First-principles data

crystal & symmetry & functional & result \\
\hline
CoBeSi2P4 & I-4 & r2SCAN & unit-cell volume (16 atoms) 278.4 Å³ \\
SrHfO$_{3}$ & P4/mbm & PBE & unit-cell volume 139.3 Å³; number of atoms in the cell 10 \\
Mg$_{3}$MnTe$_{4}$ & P$\bar{4}$m2 & MACE-MPA-0 (machine-learned potential) & unit-cell volume (8 atoms) 272.8 Å³; volume per atom 34.10 Å³ \\
ZnBeSe2 & I-42d & r2SCAN & unit-cell volume 316.3 Å³; number of atoms in the cell 16; volume per atom 19.77 Å³ \\
Cs$_{2}$HgSn$_{3}$S$_{8}$ & P2$_{1}$2$_{1}$2$_{1}$ & HSE06 & unit-cell volume (56 atoms) 1917 Å³ \\
Na$_{2}$CuTaS$_{4}$ & I$\bar{4}$2m & r2SCAN & unit-cell volume (Z = 2) 323.4 Å³ \\
SnPb$_{2}$Ge$_{2}$Si & Cm & PBEsol & unit-cell volume 353.6 Å³; number of formula units Z 2; volume per atom 29.46 Å³ \\
Mo2SSe2Te & P3m1 & PBE+D3(BJ) & unit-cell volume 120.7 Å³; number of atoms in the cell 6 \\